Calculated properties

crystal & symmetry & system & method & result \\
\hline
trigonal Tl$_{2}$TiF$_{6}$ & P-3m1, No. 164 & valence-band holes & HSE06+SOC & peak thermoelectric power factor per relaxation time at 300 K 16 ×10¹⁰ W/(m K² s); peak thermoelectric power factor per relaxation time at 600 K 35 ×10¹⁰ W/(m K² s); peak thermoelectric power factor per relaxation time at 900 K 43 ×10¹⁰ W/(m K² s) \\
orthorhombic Mg$_{3}$AlSn$_{2}$ & Cmmm, No. 65 & - & r²SCAN & interband contribution to ε$_{2}$ at 3 eV 15; interband contribution to ε$_{2}$ at 5 eV 2.2 \\
F-43m SiC(110) on P42/m PdS(001) & - & - & r2SCAN+rVV10 & work of separation (WoS) 1.76 J m-2; shortest interatomic distance across the interface 2.08 Å; interfacial dipole 0.21 eV \\
monoclinic Sr$_{5}$CaO$_{6}$ & C2/m, No. 12 & - & r²SCAN & square root of the per-axis mean-square displacement (MSD) of Sr at 0 K 0.038 Å; square root of the per-axis mean-square displacement (MSD) of Ca at 0 K 0.048 Å; square root of the per-axis mean-square displacement (MSD) of O at 0 K 0.061 Å \\
monoclinic Sr$_{4}$Sn$_{4}$O$_{11}$ & Pm, No. 6 & valence-band holes & HSE06+SOC & peak thermoelectric power factor per relaxation time at 300 K 5.8 ×10¹⁰ W/(m K² s); peak thermoelectric power factor per relaxation time at 600 K 13 ×10¹⁰ W/(m K² s); peak thermoelectric power factor per relaxation time at 900 K 18 ×10¹⁰ W/(m K² s) \\
LiHf4TiCo5Sb4Te2 & P3m1 & temperature: 300 & Boltzmann equation in the hybrid HSE06 & HSE06 average phonon linewidth-to-frequency ratio at 300 K 1.2 %; relative weight of the Wigner coherence term in κ$_{lat}$ at 300 K (BTE with the HSE06 hybrid functional) 5.45 % \\
monoclinic SiPN$_{3}$ & Cc, No. 9 & - & r²SCAN & effective hole mass parallel to b 1.0 m0; hole effective mass along the c axis 2.8 m0; effective mass of holes in the a direction 5.7 m0 \\
orthorhombic HfAl$_{2}$Si & Cmcm, No. 63 & - & r²SCAN & density of states at the Fermi level 0.29 per eV per atom \\
monoclinic PbMgCd$_{2}$F$_{8}$ & P2/m, No. 10 & - & r²SCAN & electron density-of-states effective mass 0.95 m0; N$_{c}$ at 300 K 2.3e+19 cm⁻³; ΔE to next CB 1.96 eV; hole effective mass 1.6 m0; hole density-of-states effective mass 2.4 m0; valence-band effective DOS at 300 K 9.5e+19 cm⁻³ \\
rhombohedral Nb$_{2}$CrMn$_{3}$ & R-3m, No. 166 & - & r²SCAN & 11 component of the elastic stiffness tensor in Voigt notation 293 GPa; 12 component of the elastic stiffness tensor in Voigt notation 47.9 GPa; 13 component of the elastic stiffness tensor in Voigt notation 63.6 GPa; 33 component of the elastic stiffness tensor in Voigt notation 249 GPa; 44 component of the elastic stiffness tensor in Voigt notation 91.6 GPa; 14 component of the elastic stiffness tensor in Voigt notation 6.0 GPa \\
tetragonal ordered LaSb$_{0.8}$P$_{0.2}$ & I4/mmm, No. 139 & - & HSE06 & computed band-gap energy 0.0 eV \\
AgCu$_{2}$PS$_{4}$(010)/KYS$_{2}$(10-14) stack & - & - & r2SCAN+rVV10 with HSE06 band edges & valence band offset E$_{v}$(film) − E$_{v}$(substrate) 0.118 eV; conduction band offset E$_{c}$(film) − E$_{c}$(substrate) -0.640 eV \\